First-principles data

[r2SCAN+rVV10 shifted to the HSE06 gap] CsCdInCl6 (P312, no. 149): refractive index at long wavelengths = 1.67, electronic permittivity = 2.80, refractive index at 589 nm = 1.70, birefringence at long wavelengths = 0.004, birefringence at 589 nm = 0.005, Abbe number = 39
[r2SCAN shifted to the HSE06 gap] Cd2ScPaO6 (R3): refractive index at long wavelengths = 2.07, electronic permittivity = 4.29, refractive index at 589 nm = 2.12, birefringence at long wavelengths = 0.033, birefringence at 589 nm = 0.035, Abbe number = 30
[r2SCAN+rVV10 shifted to the HSE06 gap] Ac2ONI (I-4m2): refractive index at long wavelengths = 2.27, electronic permittivity = 5.16, refractive index at 589 nm = 2.39, birefringence at long wavelengths = 0.073, birefringence at 589 nm = 0.095, onset of direct absorption at 1 per μm = 2.52 eV
[r2SCAN shifted to the HSE06 gap] NaCrSnS4 (Pm, no. 6): refractive index at long wavelengths = 2.49, electronic permittivity = 6.19, refractive index at 589 nm = 2.71, birefringence at long wavelengths = 0.306, birefringence at 589 nm = 0.436, onset of direct absorption at 1 per μm = 2.73 eV
[r2SCAN+rVV10 shifted to the HSE06 gap] TlGdP2S6 (P21, no. 4): refractive index at long wavelengths = 2.44, electronic permittivity = 5.97, refractive index at 589 nm = 2.57, birefringence at long wavelengths = 0.091, birefringence at 589 nm = 0.099, Abbe number = 15
[r2SCAN+U+rVV10 shifted to the HSE06 gap] Tl2HgMnBr6 (P-1): refractive index at long wavelengths = 2.19, electronic permittivity = 4.79, refractive index at 589 nm = 2.34, birefringence at long wavelengths = 0.105, birefringence at 589 nm = 0.116, onset of direct absorption at 1 per μm = 2.60 eV
[r2SCAN shifted to the HSE06 gap with spin–orbit coupling] Y3Ag3Bi4 (I-43d): refractive index at long wavelengths = 5.12, electronic permittivity = 26.2, refractive index at 589 nm = 4.44, onset of direct absorption at 1 per μm = 0.87 eV, calculated onset above band gap = 0.23 eV, onset of direct absorption at 10 per μm = 1.08 eV
[r2SCAN+U+rVV10 shifted to the HSE06 gap] KPbCrCl6 (P312, no. 149): refractive index at long wavelengths = 1.83, electronic permittivity = 3.35, refractive index at 589 nm = 1.88, birefringence at long wavelengths = 0.070, birefringence at 589 nm = 0.080, Abbe number = 23
[r2SCAN+rVV10 shifted to the HSE06 gap] CsRb3Ag2Bi2 (Pm, no. 6): refractive index at long wavelengths = 2.75, electronic permittivity = 7.56, refractive index at 589 nm = 3.94, birefringence at long wavelengths = 0.489, birefringence at 589 nm = 1.136, onset of direct absorption at 1 per μm = 1.82 eV
[r2SCAN+rVV10 shifted to the HSE06 gap] RbKCdBr4 (P21/m, no. 11): refractive index at long wavelengths = 1.72, electronic permittivity = 2.95, refractive index at 589 nm = 1.75, birefringence at long wavelengths = 0.019, birefringence at 589 nm = 0.019, Abbe number = 30
[r2SCAN+rVV10 shifted to the HSE06 gap] HgUO4 (Cmmm, no. 65): refractive index at long wavelengths = 2.12, electronic permittivity = 4.50, refractive index at 589 nm = 2.18, birefringence at long wavelengths = 0.109, birefringence at 589 nm = 0.101, Abbe number = 24
[r2SCAN+U+rVV10 shifted to the HSE06 gap] K2PbVCl6 (P-1, no. 2): refractive index at long wavelengths = 1.81, electronic permittivity = 3.28, refractive index at 589 nm = 1.85, birefringence at long wavelengths = 0.027, birefringence at 589 nm = 0.028, Abbe number = 25
[r2SCAN shifted to the HSE06 gap] NaGaAs (C2/m, no. 12): refractive index at long wavelengths = 3.19, electronic permittivity = 10.2, refractive index at 589 nm = 3.61, birefringence at long wavelengths = 0.427, birefringence at 589 nm = 0.290, onset of direct absorption at 1 per μm = 1.02 eV
[r2SCAN+rVV10 shifted to the HSE06 gap] Rb2SnCl4F2 (C2/m, no. 12): refractive index at long wavelengths = 1.66, electronic permittivity = 2.76, refractive index at 589 nm = 1.68, birefringence at long wavelengths = 0.089, birefringence at 589 nm = 0.099, Abbe number = 46
[r2SCAN shifted to the HSE06 gap] Cs2SbF5 (Cmcm, no. 63): refractive index at long wavelengths = 1.59, electronic permittivity = 2.52, refractive index at 589 nm = 1.61, birefringence at long wavelengths = 0.050, birefringence at 589 nm = 0.054, Abbe number = 46
[r2SCAN+rVV10 shifted to the HSE06 gap] RbRuH2Cl8 (P-1, no. 2): refractive index at long wavelengths = 2.16, electronic permittivity = 4.66, refractive index at 589 nm = 3.06, birefringence at long wavelengths = 0.157, birefringence at 589 nm = 1.129, onset of direct absorption at 1 per μm = 1.97 eV
[r2SCAN shifted to the HSE06 gap] Ce4CmO10 (I4/mmm): refractive index at long wavelengths = 2.49, electronic permittivity = 6.21, refractive index at 589 nm = 2.78, birefringence at long wavelengths = 0.010, birefringence at 589 nm = 0.006, onset of direct absorption at 1 per μm = 2.09 eV
[r2SCAN shifted to the HSE06 gap with spin–orbit coupling] Sr4BiSbO (Cmcm, no. 63): refractive index at long wavelengths = 2.79, electronic permittivity = 7.79, refractive index at 589 nm = 3.26, birefringence at long wavelengths = 0.104, birefringence at 589 nm = 0.191, onset of direct absorption at 1 per μm = 1.41 eV
[r2SCAN shifted to the HSE06 gap] TlAgMg2S4 (I-42m, no. 121): refractive index at long wavelengths = 2.36, electronic permittivity = 5.58, refractive index at 589 nm = 2.75, birefringence at long wavelengths = 0.034, birefringence at 589 nm = 0.183, onset of direct absorption at 1 per μm = 2.06 eV
[r2SCAN+rVV10 shifted to the HSE06 gap] (H3O)F (Pnma, no. 62): refractive index at long wavelengths = 1.40, electronic permittivity = 1.97, refractive index at 589 nm = 1.41, birefringence at long wavelengths = 0.066, birefringence at 589 nm = 0.067, Abbe number = 120
[r2SCAN+rVV10 shifted to the HSE06 gap] CdI2 (R-3m): refractive index at long wavelengths = 2.23, electronic permittivity = 4.99, refractive index at 589 nm = 2.34, birefringence at long wavelengths = 0.028, birefringence at 589 nm = 0.029, Abbe number = 15; vs experiment: CdI2 (phase not stated): refractive index 2.7 (at 600 nm), electronic permittivity 4.3 (along c, infrared reflectivity), size of the birefringence 0.2 (single crystal, at 650 nm, approximate, uniaxial negative)
[r2SCAN+rVV10 shifted to the HSE06 gap] RbK2AlSb2 (Ibam, no. 72): refractive index at long wavelengths = 2.62, electronic permittivity = 6.87, refractive index at 589 nm = 3.20, birefringence at long wavelengths = 0.153, birefringence at 589 nm = 0.275, onset of direct absorption at 1 per μm = 1.63 eV
[r2SCAN+rVV10 shifted to the HSE06 gap] Cs3Ca2CdCl9 (P-3m1, no. 164): refractive index at long wavelengths = 1.69, electronic permittivity = 2.87, refractive index at 589 nm = 1.72, birefringence at long wavelengths = 0.000, birefringence at 589 nm = 0.000, Abbe number = 46
[r2SCAN+rVV10 shifted to the HSE06 gap] Na2BaS2 (P-3m1): refractive index at long wavelengths = 1.97, electronic permittivity = 3.88, refractive index at 589 nm = 2.05, birefringence at long wavelengths = 0.011, birefringence at 589 nm = 0.016, Abbe number = 17
[r2SCAN+rVV10 shifted to the HSE06 gap] ZnC6H2O4N2·2H2O (P-1, no. 2): refractive index at long wavelengths = 1.75, electronic permittivity = 3.06, refractive index at 589 nm = 1.79, birefringence at long wavelengths = 0.409, birefringence at 589 nm = 0.453, Abbe number = 27
[r2SCAN+rVV10 shifted to the HSE06 gap] CrSeBr (Pmmn, no. 59): refractive index at long wavelengths = 3.03, electronic permittivity = 9.20, refractive index at 589 nm = 2.54, birefringence at long wavelengths = 1.165, birefringence at 589 nm = 1.341, onset of direct absorption at 1 per μm = 1.07 eV
[r2SCAN+rVV10 shifted to the HSE06 gap] ZnInAlTe2Se2 (C2, no. 5): refractive index at long wavelengths = 2.70, electronic permittivity = 7.31, refractive index at 589 nm = 3.08, birefringence at long wavelengths = 0.163, birefringence at 589 nm = 0.408, onset of direct absorption at 1 per μm = 2.12 eV
[r2SCAN+rVV10 shifted to the HSE06 gap] Ag2CdSnTe4 (I-42m): refractive index at long wavelengths = 3.24, electronic permittivity = 10.5, refractive index at 589 nm = 2.84, birefringence at long wavelengths = 0.106, birefringence at 589 nm = 0.372, onset of direct absorption at 1 per μm = 0.63 eV
[r2SCAN+U shifted to the HSE06 gap] FeP3O9 (P-1, no. 2): refractive index at long wavelengths = 1.69, electronic permittivity = 2.86, refractive index at 589 nm = 1.72, birefringence at long wavelengths = 0.098, birefringence at 589 nm = 0.125, Abbe number = 25
[r2SCAN shifted to the HSE06 gap with spin–orbit coupling] Li4HI5 (Cm, no. 8): refractive index at long wavelengths = 1.81, electronic permittivity = 3.29, refractive index at 589 nm = 1.86, birefringence at long wavelengths = 0.077, birefringence at 589 nm = 0.095, Abbe number = 24
[r2SCAN+U shifted to the HSE06 gap] TlCoCl3 (P63/mmc, no. 194): refractive index at long wavelengths = 1.93, electronic permittivity = 3.72, refractive index at 589 nm = 1.97, birefringence at long wavelengths = 0.004, birefringence at 589 nm = 0.004, Abbe number = 30
[r2SCAN shifted to the HSE06 gap] CaZnGe2O6 (C2/c, no. 15): refractive index at long wavelengths = 1.73, electronic permittivity = 3.00, refractive index at 589 nm = 1.76, birefringence at long wavelengths = 0.040, birefringence at 589 nm = 0.041, Abbe number = 46